Simulation summary

[hybrid DFT (HSE06)] InGaZnO4, H migration by the interstitial mechanism, ordered crystalline, charge +1 (remark: this method missed its lab check): migration barrier (along [0 1 0]) = 0.39 eV
[hybrid DFT (HSE06)] MoS2 [P63/mmc], N diffusing interstitially, bulk 2H, -1 charge state: migration barrier (within the (0 0 1) plane) = 2.40 eV
[hybrid DFT (HSE06)] SiC [P63mc], B migration by the vacancy mechanism, 4H, on C's site, paired with a vacancy of C, charge +1: migration barrier (within the (0 0 1) plane) = 5.26 eV, top of the highest hop in which the guest moves = 4.05 eV
[RPA+ on HSE06's orbitals] SnO2, F diffusing interstitially, rutile, +1 charge state (remark: this method missed its lab check): migration barrier (along [1 1 0]) = 1.80 eV
[RPA+ on HSE06's orbitals] GeO2, C diffusing interstitially, α-quartz, neutral (remark: this method missed its lab check): migration barrier (along [0 0 1]) = 2.99 eV